Computed values

compound & symmetry & method & result \\
\hline
orthorhombic Tl₃NbO₄ & Imm2, #44 & r2SCAN & nearest neighbours (Nb–O) 1.84 Å; nearest neighbours (Tl–O) 2.44 Å \\
rhombohedral K₃Pd₃As₂ & R3̄m, #166 & r2SCAN+rVV10 & nearest neighbours (Pd–As) 2.45 Å; nearest neighbours (K–As) 3.29 Å \\
TlAsF4 & C2 & r2SCAN & nearest neighbours (As–F) 1.76 Å; nearest neighbours (Tl–F) 2.77 Å \\
C12H9Cl4NO2 & P-1 & r2SCAN+rVV10 & nearest neighbours (C–H) 1.09 Å; nearest neighbours (C–O) 1.21 Å; nearest neighbours (C–C) 1.38 Å; nearest neighbours (C–N) 1.39 Å; nearest neighbours (C–Cl) 1.71 Å \\
monoclinic GeSi & C2/m, #12 & r2SCAN & nearest neighbours (Si–Si) 2.32 Å; nearest neighbours (Ge–Si) 2.37 Å \\
orthorhombic Cs₂TlCuBr₅ & Cmc2₁, #36 & r2SCAN+U+rVV10 & nearest neighbours (Cu–Br) 2.38 Å; nearest neighbours (Tl–Br) 2.90 Å; nearest neighbours (Cs–Br) 3.48 Å \\
LiMgHf2Rh4 & R-3m & r2SCAN & nearest neighbours (Hf–Rh) 2.66 Å; nearest neighbours (Li–Rh) 2.71 Å; nearest neighbours (Mg–Rh) 2.72 Å \\
Sr2Ir2Ga & C2/c & r2SCAN & nearest neighbours (Ir–Ga) 2.57 Å; nearest neighbours (Sr–Ir) 3.11 Å \\
ZrTiBi & I4/mmm & r2SCAN & nearest neighbours (Ti–Ti) 2.90 Å; nearest neighbours (Ti–Bi) 2.93 Å; nearest neighbours (Zr–Bi) 2.98 Å \\
rhombohedral Rb₄Bi₃UTe₈ & R3̄m, #166 & r2SCAN+rVV10 & nearest neighbours (Bi–Te) 3.16 Å; nearest neighbours (U–Te) 3.18 Å; nearest neighbours (Rb–Te) 3.63 Å \\
tetragonal Ca₅Rh₂Sn & I4/mcm, #140 & r2SCAN & nearest neighbours (Rh–Rh) 2.62 Å; nearest neighbours (Ca–Rh) 2.94 Å; nearest neighbours (Ca–Sn) 3.34 Å \\
cubic Cs₂KScBr₆ & Fm3̄m, #225 & r2SCAN+rVV10 & nearest neighbours (Sc–Br) 2.63 Å; nearest neighbours (K–Br) 3.05 Å; nearest neighbours (Cs–Br) 4.03 Å \\
monoclinic AgPd₂Te₆ & C2/m, #12 & r2SCAN+rVV10 & nearest neighbours (Pd–Te) 2.66 Å; nearest neighbours (Ag–Te) 2.84 Å \\
orthorhombic Y₇GaS₅ & Cmcm, #63 & r2SCAN & nearest neighbours (Y–S) 2.71 Å; nearest neighbours (Y–Ga) 2.94 Å \\
tetragonal Pd₁₅PtIn₄ & P4/mmm, #123 & r2SCAN & nearest neighbours (Pd–Pd) 2.78 Å; nearest neighbours (Pd–Pt) 2.78 Å; nearest neighbours (Pd–In) 2.81 Å \\
tetragonal Ca₂Pt₃AgSn₄ & P4̄m2, #115 & r2SCAN & nearest neighbours (Pt–Sn) 2.60 Å; nearest neighbours (Ag–Sn) 2.71 Å; nearest neighbours (Ca–Sn) 3.45 Å \\
cubic AgCo₂S₄ & Fd3̄m, #227 & r2SCAN & nearest neighbours (Co–S) 2.26 Å; nearest neighbours (Ag–S) 2.41 Å \\
Sc2SnSe4 & C2/m & r2SCAN+rVV10 & nearest neighbours (Sc–Se) 2.65 Å; nearest neighbours (Sn–Se) 2.97 Å \\
Sr3UO6 & P21/c & r2SCAN & nearest neighbours (U–O) 2.07 Å; nearest neighbours (Sr–O) 2.44 Å \\
monoclinic Ca₃Ag₈ & C2/m, #12 & r2SCAN & nearest neighbours (Ag–Ag) 2.77 Å; nearest neighbours (Ca–Ag) 3.00 Å \\
orthorhombic K₂CuCl₂F₂ & Cmce, #64 & r2SCAN+U & nearest neighbours (Cu–F) 1.90 Å; nearest neighbours (Cu–Cl) 2.33 Å; nearest neighbours (K–F) 2.84 Å \\
tetragonal K₂CaCdSb₂ & P4̄m2, #115 & r2SCAN+rVV10 & nearest neighbours (Ca–Sb) 3.05 Å; nearest neighbours (Cd–Sb) 3.05 Å; nearest neighbours (K–Sb) 3.60 Å \\
tetragonal Sc₃TiIr₄ & P4/mmm, #123 & r2SCAN & nearest neighbours (Ti–Ir) 2.66 Å; nearest neighbours (Sc–Ir) 2.75 Å \\
monoclinic FrVTe₂ & C2/c, #15 & r2SCAN+rVV10 & nearest neighbours (V–Te) 2.60 Å; nearest neighbours (Fr–Te) 3.95 Å \\
BaCaZn2 & Pmc21 & r2SCAN & nearest neighbours (Zn–Zn) 2.53 Å; nearest neighbours (Ca–Zn) 3.08 Å; nearest neighbours (Ba–Zn) 3.49 Å \\
triclinic K₄NpO₅ & P1̄, #2 & r2SCAN & nearest neighbours (Np–O) 2.01 Å; nearest neighbours (K–O) 2.61 Å \\
Pd12Cu6Te & R-3 & r2SCAN & nearest neighbours (Pd–Pd) 2.64 Å; nearest neighbours (Pd–Cu) 2.65 Å; nearest neighbours (Pd–Te) 2.78 Å \\
Sr2CuO2Br & R-3m & r2SCAN & nearest neighbours (Cu–O) 1.79 Å; nearest neighbours (Sr–O) 2.42 Å; nearest neighbours (Sr–Br) 3.27 Å \\
monoclinic Y₄Mg₃Mn₂ & P2/m, #10 & r2SCAN & nearest neighbours (Mn–Mn) 2.71 Å; nearest neighbours (Mg–Mn) 2.97 Å; nearest neighbours (Y–Mn) 2.99 Å; nearest neighbours (Mg–Mg) 3.13 Å \\
orthorhombic Ca₂ZnHfS₅ & Cmc2₁, #36 & r2SCAN & nearest neighbours (Zn–S) 2.25 Å; nearest neighbours (Hf–S) 2.48 Å; nearest neighbours (Ca–S) 2.81 Å \\
orthorhombic TbPd₂Ga & Pnma, #62 & r2SCAN & nearest neighbours (Pd–Ga) 2.53 Å; nearest neighbours (Tb–Ga) 2.99 Å \\
CaFeO2I & C2/m & r2SCAN+U & nearest neighbours (Fe–O) 1.89 Å; nearest neighbours (Ca–O) 2.30 Å; nearest neighbours (Ca–I) 3.18 Å \\